Calculated properties

Crystal; Space group; System; Theory; Result
K2SnSb2Se6; P-3, trigonal; -; r²SCAN+rVV10; "E_above_hull 8 meV per atom; E_coh 3.17 eV per atom; ρ 4.56 g/cm^3; ΔH_f (incl. SOC) -0.705 eV per atom"
Cu2MgGeTe4; I-42m, tetragonal; F dopant on a Te site (FTe), optimal growth conditions for forming the defect; r²SCAN+rVV10 with HSE06 band edges; ΔH_f (E_F = E_VBM + E_g/2) 2.41 eV
C8H12O2; P-1, triclinic; -; r²SCAN+rVV10; "nearest-neighbour H–O distance 1.01 Å; nearest-neighbour C–H distance 1.09 Å; nearest-neighbour C–O distance 1.23 Å"
In2TaF8; P-1, triclinic; -; r²SCAN+rVV10; "450 nm reflectance 10 %; 550 nm reflectance 6 %; 633 nm reflectance 5 %; 650 nm reflectance 4 %"